[r²SCAN] hexagonal ordered CaGa0.2Al0.8Si in No. 187: CIELAB lightness L* = 69, CIE 1976 a* coordinate = -2, b* value = -4, C*_ab = 5
[r²SCAN] Li5Pd6Sn in Cmmm: CIELAB lightness L* = 83, CIE 1976 a* coordinate = 0.00, b* value = 5, C*_ab = 5
[r²SCAN] tetragonal NbVW in No. 129: CIELAB lightness L* = 82, CIE 1976 a* coordinate = 0.00, b* value = 3, C*_ab = 3
[r²SCAN] Ti3Co2Au in P4/mmm: CIELAB lightness L* = 73, CIE 1976 a* coordinate = 4, b* value = -6, C*_ab = 7